compound  symmetry  theory  states at the Fermi level [per eV per atom]
LiLa4Cd3  I4/mmm  r2SCAN  0.91